First-principles data

When monoclinic BiFeO3 (bismuth ferrite) (space group C2/c) (absolute temperature 300 K) is calculated with r2SCAN+U, the median free path (heat carriers) is 6.7 nm, the median speed (heat carriers) is 2.0 km/s and the median lifetime (heat carriers) is 4.4 ps. When rhombohedral ordered Ga0.5Al0.5N (space group R-3m) (under +3% shear between [0001] and [1-100]) is calculated with r²SCAN, the mean distance to the nearest neighbour is 2.028 Å, the shortest distance from Ga to its first shell of neighbours is 2.058 Å and the longest distance from Ga to its first shell of neighbours is 2.117 Å. When tetragonal C8H12O8Si (space group P-421c) is calculated with r2SCAN+rVV10, the gap slope with pressure is -78.4 meV/GPa, the calculated gap slope with log volume is 0.94 eV, the calculated least direct gap slope with log volume is 0.94 eV and the hydrostatic bulk modulus is 12.0 GPa. We ran r2SCAN+rVV10 on cubic vanadium nitride (100) grown on rhombohedral aluminum fluoride (11-20) (remark: this method failed a lab check: work of separation) and found that its work of separation is 0.721 J/m². We ran r2SCAN+rVV10 on Tl4SeClF (space group P21/m) and found that its nearest neighbours (Tl–F) is 2.45 Å, its nearest neighbours (Tl–Se) is 2.97 Å and its nearest neighbours (Tl–Cl) is 3.13 Å. When Sr2Mg3F10 (space group C2/m) is calculated with r2SCAN shifted to the HSE06 gap, the refractive index at long wavelengths is 1.44, the electronic permittivity is 2.08, the refractive index at 589 nm is 1.45, the birefringence at long wavelengths is 0.006, the birefringence at 589 nm is 0.007 and the Abbe number is 110. When monoclinic Na3Ni(AsO4)(CO3) (space group P21/m) is calculated with r2SCAN+U, the nearest neighbours (C–O) is 1.28 Å, the nearest neighbours (As–O) is 1.68 Å, the nearest neighbours (Ni–O) is 2.02 Å and the nearest neighbours (Na–O) is 2.27 Å. When Ti-terminated tetragonal perovskite-type lead titanate (100) covered by osmium(0001) is calculated with r2SCAN+rVV10 with HSE06 band edges, the electron barrier is 0.618 eV. We ran HSE06 + spin-orbit coupling on the zinc oxide–MgZnO (Mg fraction 0.1875) heterointerface (substrate: GaN(0001)) and found that its electron barrier from the first layer into the second is 0.248 eV, its calculated first layer's gap is 2.46 eV and its calculated second layer's gap is 2.84 eV. When cubic Rb2CdF6 (space group Fm-3m) is calculated with r²SCAN (remark: without LO-TO splitting), the highest zone-center phonon is 472 cm-1. We ran SevenNet-0 (machine-learned potential) on rhombohedral LaBiRuAlO6 (space group R3) and found that its lowest optical phonon at the zone centre (negative if imaginary) is 86.91 cm⁻¹. When monoclinic Ba2LaNbO6 (space group C2/m) (under uniaxial strain of +2% in the [010] direction) is calculated with HSE06+BSE (remark: doubtful), the binding energy of the lowest direct exciton is 0.635 eV and the refractive index at 589 nm with excitons is 2.234. When RuAsTe (space group P21/c) is calculated with r²SCAN, the lowest optical phonon at the zone centre (negative if imaginary) is 95.61 cm⁻¹. When a-Sn0.55Ga0.35Zn0.1O1.725 is calculated with r2SCAN+rVV10 (remark: a learned potential made the glass), the density is 6.182 g/cm³, the Young's modulus is 132.836 GPa, the mean coordination of the cations is 5.317, the mean bond length is 2.009 Å and the formation energy is -1.816 eV/atom. We ran r²SCAN on La8CuGe5 (space group I-4) and found that its electrons per atom (filled shells, Ge 4s) is 1.4, its band centre from the Fermi level (filled shells, Ge 4s) is -7.69 eV, its electrons per atom (filled shells, Ge 4p) is 3.0 and its band centre from the Fermi level (filled shells, Ge 4p) is -1.51 eV. When orthorhombic RbAgO2 (space group Pmmm) (in the KAgO2 lattice) is calculated with SevenNet-l3i5+D3(BJ) (machine-learned potential), the lowest optical phonon at the zone centre (negative if imaginary) is 80.56 cm⁻¹. We ran r²SCAN on LiErO2 (space group P21/c) (at 300 K) and found that its median free path (heat carriers) is 40 nm, its median speed (heat carriers) is 2.7 km/s and its median lifetime (heat carriers) is 13 ps. When a film of tetragonal HgCdTe2(100) [zincblende (110)] on perovskite yttrium scandate (001) is calculated with r2SCAN+rVV10 with HSE06 band edges, the valence offset (film less substrate) is 2.22 eV and the conduction offset (film less substrate) is -3.65 eV. When a N_O center in monoclinic CaAlSiO4F (space group C2/c) (Wyckoff site 8f, x = 0.1, y = 0.21, z = 0.61) is calculated with r2SCAN with HSE06 band edges, the transition level above valence band (+2/+1) is 1.34 eV, the transition level below conduction band (+2/+1) is 5.93 eV, the transition level above valence band (+1/0) is 1.41 eV and the transition level below conduction band (+1/0) is 5.85 eV. We ran r2SCAN+rVV10 on the (110) face of monoclinic C2H10F10N2Np2 (space group C2/c) (outermost layer a half layer of F, subsurface F, from the bulk band edges) and found that its surface ionization energy is 7.3 eV. We ran r2SCAN+U on monoclinic ZnMoF6 (space group C2/m) and found that its energy above hull is 0.0 meV/atom and its density is 4.02 g/cm³. We ran r2SCAN+rVV10 with HSE06 band edges on Sc on Zr's site in ZrS2 (space group P63mc) (in the growth that favours it most) (remark: further charges may be stable) and found that its formation energy with Fermi level in mid gap is 0.58 eV. We ran r2SCAN+U on rhombohedral SrCr3(BO3)4 (space group R32) and found that its nearest neighbours (B–O) is 1.36 Å, its nearest neighbours (Cr–O) is 1.89 Å and its nearest neighbours (Sr–O) is 2.47 Å. We ran HSE on an O_As center in monoclinic RhAs2 (rhodium diarsenide) (space group P21/c) (4e site (0.16, 0.13, 0.82)) (remark: further charges may be stable) and found that its transition level above valence band (+1/-1) is 0.17 eV and its transition level below conduction band (+1/-1) is 0.55 eV. We ran SCAN0 on rhombohedral Rh4As4TeSe3 (space group R3) and found that its energy of mixing from RhAsTe and RhAsSe in the P213 structure is 20.05 meV/atom. We ran GGA-PBEsol on hexagonal CuBe3AlO5 (space group P63mc) and found that its magnetic moment is 0.0 μB/atom. When monoclinic Ag2GeS3 (space group Cc) (-1.5% equibiaxial strain in (001)) is calculated with GGA-PBEsol, the lattice constant a is 6.601 Å, the lattice constant b is 11.92 Å, the lattice constant c is 6.751 Å, the density is 5.010 g/cm³, the mean distance to the nearest neighbour is 2.297 Å and the shortest distance from Ag to its first shell of neighbours is 2.443 Å. In experiments on unstrained Ag2GeS3 (orthorhombic, Cmc21), the density is 4.82 g/cm³ (experimental). We ran optB88-vdW on cubic Ba2ZrTiO6 (space group Fm-3m) (under uniaxial strain of +0.75% in the [111] direction) and found that its calculated smallest direct gap is 2.222 eV. We ran HSE on a V_F center in orthorhombic Sr2BN2F (space group Pnma) and found that its transition level above valence band (+1/0) is 2.34 eV, its transition level below conduction band (+1/0) is 1.40 eV, its transition level above valence band (0/-1) is 3.51 eV and its transition level below conduction band (0/-1) is 0.23 eV. When orthorhombic ordered Mg0.5Zn0.5O (space group Pmc21) is calculated with HSE, the electronic permittivity is 3.17, the lowest optical vibration at Γ is 104 cm⁻¹ and the highest vibration at Γ, with the longitudinal shift is 677 cm⁻¹. We ran r2SCAN + spin-orbit coupling on orthorhombic NbRhSi (space group Pnma) (remark: The undoped crystal's own electrons and holes change the coefficient by 10 μV/K or more up to 10²¹ per cm³ at 300 K, up to 10²¹ at 600 K and up to 10²¹ at 900 K, and the second set's often at heavier doping and lower temperature too. Those values hang on the overlap, and on giving electrons and holes the same relaxation time. HSE06 gives these bands no gap) and found that its undoped conductivity over relaxation time (300 K) is 58 ×10¹⁸ per Ω m s, its undoped conductivity over relaxation time (600 K) is 60 ×10¹⁸ per Ω m s and its undoped conductivity over relaxation time (900 K) is 64 ×10¹⁸ per Ω m s. We ran HSE06+D3 on trigonal LaPtI (space group P-3m1) (+2.25% equibiaxial strain in (0001)) and found that its lowest optical phonon at the zone centre (negative if imaginary) is 39.45 cm⁻¹.